Simulation summary

Q: What does r2SCAN+U give for Ag$_7$CuF$_{12}$ in P$\bar{1}$, triclinic?
A: The Cu local moment is 0.77 μ_B.

Task: estimate the r2SCAN+U+rVV10 result for C6H12N2NiO6 in P21.
Answer: Ni local moment 1.66 μ_B

Q: What does r2SCAN+U give for Ra$_2$CrNpO$_6$ in Fm$\bar{3}$m, cubic?
A: The O local moment is 0.00 μ_B.

Q: What does r2SCAN+rVV10 give for KZrTe$_2$ in R3m, rhombohedral?
A: The Zr local moment is 0.10 μ_B.

Task: estimate the r2SCAN+U result for Sr4Ca4Mn7FeO24 in Cm.
Answer: Fe local moment 3.42 μ_B

Q: What does DFT (r2SCAN) give for Y$_6$ZnSn$_2$ in P$\bar{6}$2m, hexagonal?
A: The Zn local moment is -0.06 μ_B and the Sn local moment is -0.07 μ_B.

Q: What does DFT (r2SCAN) give for Ca$_2$NiPd$_3$ in R$\bar{3}$m, rhombohedral?
A: The Ni local moment is 0.24 μ_B and the Pd local moment is 0.03 μ_B.

Q: What does DFT (r2SCAN) give for ZrCrFe in C2/m, monoclinic?
A: The Zr local moment is -0.34 μ_B and the Fe local moment is 2.46 μ_B.